{"compound": "ZrV4W", "space_group": "F-43m, cubic", "method": "DFT (r2SCAN)", "J_s [T]": 0.059, "Fermi-level spin polarization [%]": -20}
{"compound": "MnAlO4", "space_group": "I41md, tetragonal", "method": "r²SCAN+U", "volume-normalized absorption cross section of a small nanosphere in water (400–700 nm) [μm²/μm³]": 8.7, "volume-normalized absorption cross section of a small nanosphere in water (700–1350 nm) [μm²/μm³]": 9.7}
{"compound": "CaZnGa3", "space_group": "I-4m2, tetragonal", "method": "DFT (r2SCAN)", "Ga–Ga nearest-neighbor distance [Å]": 2.46, "closest Zn–Ga contact distance [Å]": 2.57, "closest Ca–Ga contact distance [Å]": 3.20}
{"compound": "sodium gallate", "space_group": "Pna21, orthorhombic", "system": "antisite sodium on the gallium sublattice", "method": "DD-RSH-CAM", "(-2/-1) thermodynamic transition level above the valence band edge [eV]": 4.61, "(-2/-1) thermodynamic transition level below the conduction band edge [eV]": 2.35}
{"compound": "Ti3Ga on an O-terminated diamond(111) substrate", "method": "r²SCAN with HSE06 band edges", "remark": "this method failed its lab check", "Schottky barrier height for electrons [eV]": 3.07, "Schottky barrier height for holes [eV]": 2.22}
{"compound": "HfNbF6", "space_group": "Fm-3m, cubic", "method": "DFT-PBEsol", "remark": "doubtful: a missing or small moment may come from starting with too little spin, or none", "lowest zone-centre optic mode frequency (negative when imaginary) [1/cm]": 78.74}
{"compound": "B7AsO12", "space_group": "P-1, triclinic", "method": "DFT (r2SCAN)", "theoretical density [g/cm^3]": 2.31, "formation energy ΔE_cp relative to the most competing phases [meV atom⁻¹]": 27, "cohesive energy of the solid [eV per atom]": 6.37}
{"compound": "boron nitride", "space_group": "F-43m, cubic", "system": "tin replacing boron, substitution level 1/27", "method": "hybrid DFT (HSE06)", "remark": "doubtful: it includes the strain energy of another functional's geometry", "substitution energy [eV]": 14.0}